Simulation summary

Q: What does rVV10 give for a freestanding sheet of Zr<sub>2</sub>HfS<sub>3</sub>Te<sub>3</sub> (P1) (1 layer thick)?
A: The formation energy is -1.15 eV per atom.

Q: What does DFT (r2SCAN) give for Ag<sub>2</sub>Ba<sub>8</sub>P (C2/m)?
A: The field gradient Vzz (Ag) is -4.02 ×10²¹ V/m², the field gradient's asymmetry (Ag) is 0.67, the field gradient Vzz (P) is -1.03 ×10²¹ V/m² and the field gradient's asymmetry (P) is 0.69.

Q: What does r2SCAN+rVV10 give for Sc<sub>4</sub>BiTe<sub>3</sub> (I4/mmm)?
A: The shear modulus is 36 GPa and the Young's modulus is 92 GPa.

Q: What does DFT (r2SCAN) give for CaSe<sub>2</sub> (I4/mcm)?
A: The rms displacement along one axis at 298 K (Ca) is 0.105 Å and the rms displacement along one axis at 298 K (Se) is 0.101 Å.

Q: What does hybrid DFT (HSE06) give for a freestanding sheet of MnTeMoO<sub>6</sub>?
A: The calculated widest gap near the Fermi level is 3.396 eV, the calculated gap between filled and empty levels is 3.396 eV and the largest spin moment on one atom is 4.425 μB.

Task: estimate the DFT (r2SCAN) result for RuS<sub>2</sub> (Pnnm) (calculated at 300 K).
Answer: frequency below which heat is carried in 100 nm grains (50%) 143 cm-1 and frequency below which heat is carried in 100 nm grains (90%) 299 cm-1

Q: What does r2SCAN+rVV10 give for C<sub>8</sub>H<sub>6</sub>ClN<sub>3</sub>O (P-1)?
A: The electron mass (at 8° from b) is 1.8 m_e, the electron mass (at 9° from the normal to the bc plane) is 5.5 m_e and the electron mass (at 6° from the normal to the ab plane) is 27 m_e.

Task: estimate the DFT (r2SCAN) result for ZnBeSi<sub>2</sub>As<sub>4</sub> (I-4).
Answer: rms displacement along one axis at 298 K (Be) 0.096 Å, rms displacement along one axis at 298 K (Zn) 0.094 Å, rms displacement along one axis at 298 K (Si) 0.079 Å and rms displacement along one axis at 298 K (As) 0.079 Å

Q: What does DFT (r2SCAN) give for CaMn2Ge2 (I4/mmm)?
A: The states at the Fermi level is 0.25 per eV per atom.

Q: What does DFT (r2SCAN) give for SnCr<sub>5</sub>S<sub>8</sub> (Cm)?
A: The log moment slope with log volume is 0.35 and the hydrostatic bulk modulus is 49.5 GPa.

Q: What does rVV10 give for ordered Ga<sub>0.875</sub>Al<sub>0.125</sub>Se (P3m1)?
A: The lowest optical phonon at the zone centre (negative if imaginary) is 12.38 cm⁻¹.

Q: What does DFT (r2SCAN) give for Ni<sub>8</sub>BaP<sub>4</sub> (I4/m)?
A: The calculated band gap is 0.00 eV.

Task: estimate the DFT (r2SCAN) result for CaAl3 (Pmmn).
Answer: mean Bader charge (Ca) 1.30 e and mean Bader charge (Al) -0.43 e

Task: estimate the DFT (r2SCAN) result for a neutral titanium vacancy in TaTiN<sub>2</sub> (P4/mmm) (under titanium-rich conditions) (remark: Another defect let the crystal relax to a form that is 3 meV per atom lower, so the crystal may be unstable, though in a metal so small a gain may come from the sampling of k-points).
Answer: unrelaxed formation energy 1.98 eV and change of net moment 0.0 μB

Q: What does DFT (r2SCAN) give for CuLiNaPS<sub>4</sub> (I-4) ((001) in-plane biaxial strain of -1.6%)?
A: The energy relative to the unstrained cell is 1.299 meV/atom and the mean in-plane stress, positive in tension is -0.676 GPa.

Task: estimate the MACE-MPA-0 (machine-learned potential) result for GaBN2 (P3m1) (+1% biaxial strain in the (0001) plane).
Answer: volume 8.8 Å³ per atom

Task: estimate the DFT (r2SCAN) result for CuRhTeO6 (P-31c).
Answer: states at Fermi level with spin-orbit coupling 0.42 per eV per atom

Task: estimate the r2SCAN with HSE06 band edges result for magnesium-site lithium in Mg<sub>6</sub>GeO<sub>8</sub> (Fm-3m) (at the chemical potential limit most favorable to the defect) (remark: further charges may be stable).
Answer: formation energy with Fermi level at valence band top (charge 0) 1.57 eV and formation energy with Fermi level at valence band top (charge -1) 3.25 eV

Q: What does DFT (r2SCAN) give for Co<sub>2</sub>PtW<sub>2</sub>Si<sub>4</sub> (P3m1)?
A: The density is 10.07 g/cm³, the mean distance to the nearest neighbour is 2.368 Å, the lattice constant a is 3.876 Å, the lattice constant c is 10.05 Å and the mean distance from the Pt site to its 8 nearest neighbours is 2.532 Å.

Task: estimate the DFT (r2SCAN) result for a (21-30) slab of PtZr<sub>6</sub>Sb<sub>2</sub> (P-62m).
Answer: surface energy 1.71 J/m²

Task: estimate the r2SCAN+rVV10 result for C<sub>15</sub>H<sub>14</sub>Cl<sub>2</sub>CuN<sub>6</sub>O<sub>2</sub> (P-1).
Answer: elastic constant (C44) 4.9 GPa, elastic constant (C55) 10.5 GPa, elastic constant (C66) 4.9 GPa, elastic constant (C14) 1.0 GPa, elastic constant (C15) 4.2 GPa and elastic constant (C16) -4.9 GPa

Q: What does r2SCAN+rVV10 give for the ScTe(10-11)/TiN(100) interface?
A: The work of separation is 1.21 J/m², the shortest distance across is 2.19 Å and the contact potential is 0.663 eV.

Task: estimate the DFT (r2SCAN) result for LaRuPd2Ga4 (R-3m).
Answer: unscreened plasma energy of free electrons 4.26 eV, least unscreened plasma energy over polarisations 2.36 eV, lowest plasmon 14.22 eV, sunlight absorbed by an opaque piece 47 %, daylight through a 10 nm film 27 % and width of hyperbolic range 0.03 eV

Task: estimate the r2SCAN+rVV10 result for EuCaBr<sub>4</sub> (P2/m).
Answer: formation energy -2.28 eV per atom